Simulation summary

1. B2 LiPd, +3% biaxial strain parallel to (111), zero out-of-plane strain: PBEsol wavenumber of the lowest-lying optical phonon at the Brillouin zone centre (negative if imaginary) 350.3 cm⁻¹
2. Au1 H5 Rb2 (space group I4mm), +2.4% equibiaxial strain in (001): WC wavenumber of the lowest-lying optical phonon at the Brillouin zone centre (negative if imaginary) 66.33 cm⁻¹
3. ordered ZrTaSi₀.₅Ge₀.₅ (space group Imma), +2% biaxial strain parallel to (001), zero out-of-plane strain: PBEsol wavenumber of the lowest-lying optical phonon at the Brillouin zone centre (negative if imaginary) 59.42 cm⁻¹
4. Mg2 Si2 Y1 (space group P4/mmm), +1.6% biaxial strain parallel to (001), zero out-of-plane strain: HSE06 wavenumber of the lowest-lying optical phonon at the Brillouin zone centre (negative if imaginary) 135.0 cm⁻¹
5. Cl4 O1 Os1 Tl1 (space group C2/m), +1% equibiaxial strain in (100): r2SCAN+rVV10 wavenumber of the lowest-lying optical phonon at the Brillouin zone centre (negative if imaginary) 41.89 cm⁻¹
6. ordered KLiCdSe₁.₅S₀.₅ (space group C2): r2SCAN wavenumber of the lowest-lying optical phonon at the Brillouin zone centre (negative if imaginary) 48.99 cm⁻¹, orientationally averaged electronic relative permittivity ε_r,∞ 4.520, direction-averaged n(0) 2.126
7. ordered SnS₀.₂₅Se₁.₇₅ (space group P3m1), at the lattice parameters of Pt₄SSe₇: r2SCAN+D3(BJ) wavenumber of the lowest-lying optical phonon at the Brillouin zone centre (negative if imaginary) 35.61 cm⁻¹
8. Mo1 V1 Zr1 (space group P3m1): r2SCAN wavenumber of the lowest-lying optical phonon at the Brillouin zone centre (negative if imaginary) 164.3 cm⁻¹, phonon-limited basal-plane resistivity at 300 K 42.89 μΩ-cm, c-axis resistivity due to electron-phonon scattering at 300 K 23.54 μΩ-cm, electron-phonon interaction constant lambda 0.766, electron MFP at 300 K 2.826 nm
9. Be1 Cs1 P1 (space group P6₃/mmc): PET-OMAD-S (machine-learned potential) wavenumber of the lowest-lying optical phonon at the Brillouin zone centre (negative if imaginary) 48.00 cm⁻¹, isotropic average of the lattice thermal conductivity tensor at 300 K 17.32 W/mK, lattice thermal conductivity perpendicular to the c axis at 300 K 22.92 W/mK, lattice thermal conductivity κ_L along c at 300 K 6.125 W/mK, average lattice thermal conductivity of the isotopically pure crystal at 300 K 17.32 W/mK
10. C1 Ge3 Si2 Sn2 (space group Amm2), 4 GPa: PBEsol wavenumber of the lowest-lying optical phonon at the Brillouin zone centre (negative if imaginary) 31.04 cm⁻¹
11. Ag1 Rh7 (space group Fm-3m): PBEsol wavenumber of the lowest-lying optical phonon at the Brillouin zone centre (negative if imaginary) 97.45 cm⁻¹
12. CrB-type NbB, +0.8% equibiaxial strain in (001): r2SCAN wavenumber of the lowest-lying optical phonon at the Brillouin zone centre (negative if imaginary) 215.5 cm⁻¹